Computed values

Within TASK, TiVCoAl [F-43m] (remark: doubtful) is found to have a total magnetization per formula unit of 3.0 μB.